DFT results

C8H8N8S2Zn (P-1) by r2SCAN+rVV10 -> electrons per atom (filled shells, Zn 3d) 9.9, band centre from the valence band top (filled shells, Zn 3d) -5.38 eV, electrons per atom (filled shells, C 2p) 2.5, band centre from the valence band top (filled shells, C 2p) -5.58 eV, electrons per atom (filled shells, N 2p) 3.5, band centre from the valence band top (filled shells, N 2p) -4.81 eV